First-principles data

## LuBiO4 in C2/c
r2SCAN results
EFG tensor eigenvalue Vzz for Lu: -8.89 ×10²¹ V/m²
quadrupole asymmetry parameter for lutetium: 0.05
magnitude of CQ(Lu): 750 MHz
Lu NQR frequency ν_NQR (highest line): 161 MHz
EFG tensor eigenvalue Vzz for Bi: -20.0 ×10²¹ V/m²
quadrupole asymmetry parameter for bismuth: 0.22

## triclinic C₈H₁₀KNO₆S in P1̄, #2
r2SCAN+rVV10 results
EFG tensor eigenvalue Vzz for K: -0.65 ×10²¹ V/m²
quadrupole asymmetry parameter for potassium: 0.47
magnitude of CQ(K): 0.947 MHz
K NQR frequency ν_NQR (highest line): 0.490 MHz
EFG tensor eigenvalue Vzz for N: -6.17 ×10²¹ V/m²
quadrupole asymmetry parameter for nitrogen: 0.52